First-principles data

When zirconium titanium tantalum silicide (ZrTiTa$_{2}$Si$_{2}$) in P4mm is calculated with PBEsol, the unit cell volume is 102.2 Å³ and the number of formula units Z is 1.